First-principles data

Task: estimate the PET-OMat-S (machine-learned potential) result for Hg1 Te5 Zn4 (space group I$\bar{4}$m2) (strained +2.4% in shear between [100] and [001]).
Answer: wavenumber of the lowest-lying optical phonon at the Brillouin zone centre (negative if imaginary) 26.59 1/cm

Task: estimate the r²SCAN+U result for Al1 Cs2 O12 Pu3 (space group C2/m).
Answer: Pu 5f orbital occupancy per atom 4.7, centroid of the occupied Pu 5f PDOS (E$_{VBM}$ = 0) -1.99 eV, O 2p orbital occupancy per atom 4.5 and centroid of the occupied O 2p PDOS (E$_{VBM}$ = 0) -2.49 eV

Task: estimate the r²SCAN+U result for the (100) surface of Mg3NiO4 (space group Pm-3m) (ending in Mg2O2 over MgNiO2, from the bulk band edges).
Answer: surface electron affinity χ 1.17 eV

Task: estimate the hybrid DFT (HSE06) result for Hf4S (space group P2/c).
Answer: calculated band gap E$_g$ 0.00 eV

Task: estimate the DFT (PBEsol) result for AgHgAlTe3 (space group Cm).
Answer: wavenumber of the lowest-lying optical phonon at the Brillouin zone centre (negative if imaginary) 24.08 1/cm

Task: estimate the r²SCAN+rVV10 result for Ca1 Sb2 Sr1 Zn1 (space group Cmc2$_1$) (for T = 300 K).
Answer: lattice contribution to the thermal conductivity parallel to a 2.6 W/(m K), lattice thermal conductivity along [010] 1.6 W/(m K) and κ$_L$,c 1.3 W/(m K)

Task: estimate the DFT (r2SCAN) result for the Ag4 O4 Si1 (1 1 1) surface (space group P4$_2$/n) (O termination above Ag, from the bulk band edges).
Answer: surface electron affinity χ 4.84 eV

Task: estimate the DFT (r2SCAN) result for Hf1 Mo1 N2 (space group P$\bar{6}$m2) ((10$\bar{1}$0) biaxial strain, ε = -2.25%).
Answer: calculated band gap E$_g$ 0.00 eV

Task: estimate the hybrid DFT (HSE06) result for ω-Ti (remark: doubtful: the average over energy may be far from the value at the Fermi level itself, and can even change the other way).
Answer: density of states within about 0.2 eV of the Fermi energy 0.421 states/eV per atom

Q: What does DFT (r2SCAN) give for La6Au2CO (space group P21/c)?
A: The bulk modulus B is 69 GPa.

Q: What does DFT (r2SCAN) give for B2 Eu1 Ge1 O6 (space group R$\bar{3}$)?
A: The electric field gradient V$_{zz}$ at O is 8.63 ×10²¹ V/m², the electric field gradient asymmetry η at the oxygen nucleus is 0.87, the magnitude of C$_Q$(O) is 5.34 MHz and the max. NQR freq. (O) is 1.44 MHz.

Q: What does DFT (PBEsol) give for the point defect Fe$_{Ti}$ in beta-Ti$_3$Au (space group Pm$\bar{3}$n) (1 in every 24 substituted)?
A: The density of states within about 0.4 eV of the Fermi energy is 1.007 states/eV per atom, the spin polarisation of the electronic states near the Fermi level is -0.35 %, the total magnetic moment per cell is 0.443 μ_B and the max. atomic spin moment m$_s$ is 0.836 μ_B.